Simulation summary

Compound	Symmetry	Method	Result
Pa2GeAs2	P4/nmm	r²SCAN	volume of the conventional unit cell (Z = 2) 228.1 Å³
KLa₂Te₃	P3̄m1, trigonal	r²SCAN+rVV10	volume of the conventional unit cell (Z = 1) 219.5 Å³; volume per atom 36.59 Å³
Sr₆Ge₂V₃O₁₆	I4/mmm, tetragonal	r²SCAN	volume of the conventional unit cell (Z = 2) 631.8 Å³
Ti₂Ni₃Be	P6₃/mmc, hexagonal	r²SCAN	volume of the conventional unit cell (12 atoms) 141.7 Å³; volume per atom 11.81 Å³
Li2CdSiO4	Pnma	r²SCAN	volume of the conventional unit cell (Z = 4) 352.6 Å³
CaNiCu₂	R3m, rhombohedral	DFT-LDA	volume of the conventional unit cell (hexagonal axes) 196.6 Å³; number of atoms in the cell 12
PtNi₃Al₄	Pm, monoclinic	GGA-PBEsol	volume of the conventional unit cell (Z = 1) 101.1 Å³
ZnTiMoO₆	Cm, monoclinic	CHGNet 0.3.0 (machine-learned potential)	volume of the conventional unit cell 220.4 Å³; number of atoms in the cell 18; volume per atom 12.24 Å³
SrAgAl2Si	Imm2	r²SCAN	volume of the conventional unit cell 208.0 Å³; number of atoms in the cell 10
RbSc₂Hf₂N₅	R3̄m, rhombohedral	r²SCAN	volume of the conventional unit cell (hexagonal axes) 395.7 Å³; number of atoms in the cell 30; volume per atom 13.19 Å³
Zn2GaPN4	I-4	r²SCAN	volume of the conventional unit cell (Z = 2) 169.4 Å³
Na₂KAt₃	P3̄m1, trigonal	GGA-PBEsol	volume of the conventional unit cell (6 atoms) 233.9 Å³
Sr₃Sc₄O₉	R3, rhombohedral	HSE	volume of the conventional unit cell (hexagonal axes, 48 atoms) 655.7 Å³
SnGe₂Te₃	Cm, monoclinic	GGA-PBEsol	volume of the conventional unit cell 332.1 Å³; number of formula units Z 2; volume per atom 27.68 Å³
SrBiSb	P2₁/m, monoclinic	r²SCAN+rVV10	volume of the conventional unit cell 195.9 Å³; number of atoms in the cell 6
PdCu3	I4/mmm	r²SCAN+SOC	volume of the conventional unit cell 99.12 Å³; number of formula units Z 2